When InAlNSb (space group P3m1, No. 156) is calculated with PBE, the unit cell volume (4 atoms) is 88.46 Å³ and the volume per atom is 22.11 Å³.
When CeMg (space group Pm-3m, No. 221) is calculated with MS2, the unit cell volume (2 atoms) is 53.54 Å³.
When RbLi2ScP2 (space group P-3m1, No. 164) is calculated with PBEsol, the unit cell volume is 121.6 Å³ and the number of atoms in the cell is 6.
When Magnéli phase Ti4O7 is calculated with vdW-DF-cx, the unit cell volume is 229.7 Å³ and the number of formula units Z is 2.
We ran PET-OMat-S (machine-learned potential) on CaPt3Al2 (space group P6/mmm, No. 191) and found that its unit cell volume is 107.9 Å³ and its number of atoms in the cell is 6.
We ran r2SCAN+U on CoPO4 (space group Cmcm, No. 63) and found that its unit cell volume (24 atoms) is 254.9 Å³.
When Ag4Li3Zn (space group Im-3m, No. 229) is calculated with AM05, the unit cell volume is 237.3 Å³ and the number of formula units Z is 2.
We ran r2SCAN+rVV10 on BaBe2N2 (space group I4/mcm, No. 140) and found that its unit cell volume (Z = 4) is 266.2 Å³ and its volume per atom is 13.31 Å³.
We ran PW91 on zircon-type YVO4 and found that its unit cell volume (Z = 4) is 326.3 Å³.
We ran PET-OMat-S (machine-learned potential) on SrBiCuS2Se (space group Cmcm, No. 63) and found that its unit cell volume (Z = 4) is 585.7 Å³ and its volume per atom is 24.40 Å³.
When CdAlAsSe (space group R3m) is calculated with LDA, the unit cell volume (hexagonal axes, 12 atoms) is 292.4 Å³ and the volume per atom is 24.36 Å³.
We ran MACE-MPA-0 (machine-learned potential) on LiBeP (space group P63/mmc, No. 194) and found that its unit cell volume (Z = 2) is 68.26 Å³.
When Nb8Mn (space group I4/mmm, No. 139) is calculated with r2SCAN, the unit cell volume is 308.8 Å³ and the number of atoms in the cell is 18.
When Ag2InAlSe4 (space group I-4, No. 82) is calculated with r2SCAN, the unit cell volume is 420.8 Å³ and the number of formula units Z is 2.
When CuPt-ordered In2AsSb is calculated with r2SCAN, the unit cell volume (hexagonal axes, 12 atoms) is 381.9 Å³.
We ran SevenNet-l3i5 (machine-learned potential) on Pd8In2SnPbSb4 (space group Cmmm) and found that its unit cell volume (Z = 2) is 676.0 Å³ and its volume per atom is 21.13 Å³.
We ran r2SCAN on KLaHf2O6 (space group R32) and found that its unit cell volume (hexagonal axes, 30 atoms) is 411.0 Å³ and its volume per atom is 13.70 Å³.
When InSnBi (space group Fddd) is calculated with PET-OMat-S (machine-learned potential), the unit cell volume is 1466 Å³ and the number of atoms in the cell is 48.
When BaLaPd2Ga2 (space group P-3m1) is calculated with PET-MAD-S 1.6 (machine-learned potential), the unit cell volume (6 atoms) is 150.4 Å³.
When La3Ni2Si3 (space group Cmcm, No. 63) is calculated with r2SCAN+rVV10, the unit cell volume is 693.7 Å³ and the number of formula units Z is 4.
We ran PBEsol on SnGe (space group P3m1, No. 156) and found that its unit cell volume is 228.7 Å³ and its number of formula units Z is 4.
We ran r2SCAN on 2H-GeC and found that its unit cell volume is 47.70 Å³ and its number of formula units Z is 2.
When ReW2O9 (space group P-3m1, No. 164) is calculated with PET-OMat-S (machine-learned potential), the unit cell volume is 169.9 Å³ and the number of formula units Z is 1.
We ran PBEsol on YCd2InO5 (space group P63/mmc) and found that its unit cell volume is 271.4 Å³, its number of atoms in the cell is 18 and its volume per atom is 15.08 Å³.